Calculated properties

Pnma GeS(001) on Fd-3m Ge(111) / r2SCAN+rVV10 / ideal work of separation 0.749 J/m² / smallest cross-interface atomic separation 2.47 Å / interfacial dipole shift -0.572 eV
niobium-germanium (110) [Pm-3n] on top of Sr3SnO (110) [Pm-3m] / r2SCAN+rVV10 / ideal work of separation 1.75 J/m² / smallest cross-interface atomic separation 2.08 Å / contact potential difference 1.84 eV
pentavanadium trisilicide (100) [I4/mcm] on top of palladium diantimonide (100) [Pa-3] / r2SCAN+rVV10 / ideal work of separation 2.91 J/m² / smallest cross-interface atomic separation 2.54 Å / contact potential difference -0.83 eV
indium monoselenide (0001) [P6_3/mmc] on top of praseodymium oxyselenide (0001) [P-3m1] / r2SCAN+rVV10 / ideal work of separation 0.44 J/m² / smallest cross-interface atomic separation 3.36 Å / interfacial dipole shift -0.23 eV
strontium hafnate (001) [Pnma] on top of copper indium diselenide (110) [I-42d] / r2SCAN+rVV10 / ideal work of separation 1.10 J/m² / smallest cross-interface atomic separation 1.96 Å / interfacial dipole shift -1.08 eV
thulium oxysulfide (01-11) [P-3m1] on top of CaGeN2 (100) [I-42d] / r2SCAN+rVV10 / ideal work of separation 1.41 J/m² / smallest cross-interface atomic separation 1.95 Å / interfacial dipole shift 1.04 eV
F-43m BeTe(110) on R-3c Cr2O3(01-12) / r2SCAN+rVV10 / ideal work of separation 0.500 J/m² / smallest cross-interface atomic separation 1.48 Å / interfacial dipole shift 1.08 eV
P4/nmm BiOF(001) on I4mm Pb2ZrTiO6(110) [perovskite (100)] / r2SCAN+rVV10 / ideal work of separation 0.76 J/m² / smallest cross-interface atomic separation 2.26 Å / interfacial dipole shift -0.61 eV